| Compound | Symmetry | Case | Method | Result | measured |
|---|---|---|---|---|---|
| CdS4TeZn4 | R3m, #160 | - | DFT-r2SCAN | lowest zone-center optical phonon frequency (negative if imaginary) 34.34 cm-1 | - |
| AsCuLa2Si | P6_3/mmc, #194 | spin-orbit: if heavy | DFT-r2SCAN | lowest principal resistivity ρ_min at 300 K (phonon scattering only) 67.50 μΩ·cm; ratio of the resistivity along the least conductive direction to that along the most conductive 9.37; electrical resistivity due to phonon scattering at 77 K in the Ziman approximation, using r2SCAN with any correction for spin-orbit interaction 14.05 μΩ·cm; phonon-limited TCR at 300 K (r2SCAN, including any SOC correction) 0.368 % per K; electron transport relaxation time τ_tr at 300 K (Drude model, r2SCAN, incl. any SOC correction) 16.1 fs; unscreened plasma frequency (r2SCAN, spin-orbit corrected where applicable) 1.78 eV | - |
| Ca2CuP3Zn2 | P6_3/mmc, #194 | point defect Mg_Cu, optimal growth conditions for forming the defect | r2SCAN with HSE06 band edges | defect formation energy at the valence band maximum (q = +1) 1.18 eV; defect formation energy at the valence band maximum (q = 0) 2.04 eV | - |
| BaLi2Mg2Si2 | R-3m, #166 | p-type carriers | HSE06 with spin–orbit coupling | thermoelectric power (TEP) at 300 K with doping of 1e+18 per cubic centimetre -36 μV K⁻¹; thermoelectric power (TEP) at 300 K with doping of 1e+19 per cubic centimetre 19 μV K⁻¹; thermoelectric power (TEP) at 300 K with doping of 1e+20 per cubic centimetre 104 μV K⁻¹; thermoelectric power (TEP) at 300 K with doping of 1e+21 per cubic centimetre 21 μV K⁻¹ | - |
| La4NSn2 | P2_1/m, #11 | - | DFT-r2SCAN | La 5d PDOS at E_F (states/eV/La atom) 0.26; La 4f PDOS at E_F (states/eV/La atom) 0.029; Sn 5s PDOS at E_F (states/eV/Sn atom) 0.005; Sn 5p PDOS at E_F (states/eV/Sn atom) 0.082; N 2p PDOS at E_F (states/eV/N atom) 0.026 | - |
| Cs4PuCl6 | Cmce | - | r2SCAN+U | magnetic moment per atom 0.55 μ_B/atom | - |
| CaO12Sr3V4 | Cm, #8 | - | r2SCAN+U | formation energy from the elements -2.94 eV atom⁻¹ | - |
| Bi12O20Ti | I23, #197 | based on the r2SCAN crystal structure | DFT-HSE06 | calculated electronic band gap 3.55 eV | optical gap = 2.9 eV (sillenite, approximate absorption edge) |